Computed values

- amorphous Hf79Ti21 oxide: r2SCAN+rVV10 (remark: a learned potential made the glass) phonon heat capacity Cv(500 K) in the harmonic approximation 0.364 J g⁻¹ K⁻¹, phonon heat capacity Cv(600 K) in the harmonic approximation 0.376 J g⁻¹ K⁻¹
- vacancy-ordered double perovskite Rb2TeCl6 (Fm-3m, #225): HSE06 hybrid DFT high-frequency dielectric constant 3.28, refractive index 1.81, optical anisotropy Δn 0.000, reflectance R (hν < Eg) 0.083, electronic polarizability 26.9 Å³ per formula unit; vs experiment: refractive index = 1.867 (K2PtCl6 type, at 589 nm)